DFT results

PBEsol predicts that orthorhombic Mn2Ca3O7 (No. 63) has a cell volume of 525.9 Å³ and a number of formula units Z of 4.